DFT results

## EuGe2-type CaSi₂
r²SCAN results
calcium 3d density of states at the Fermi energy per eV per calcium atom: 0.16
silicon 3p density of states at the Fermi energy per eV per silicon atom: 0.096

## HfTiO₄ in P1̄, Ti self-interstitial
r²SCAN with HSE06 band edges results
remark: further charges may be stable
transition level ε(+1/0) measured from the VBM: 4.27 eV
transition level ε(+1/0) measured down from the CBM: 0.64 eV

## Sc₄In₂O₉ in P3̄c1, Mg replacing Sc, 4d site at (1/3, 2/3, 0.31)
r²SCAN with HSE06 band edges results
remark: further charges may be stable
free-to-bound emission linewidth at 300 K (electron capture in charge state 0): 0.66 eV

## SrSnSO₆ in P312
HSE results
E_form: -1.62 eV/atom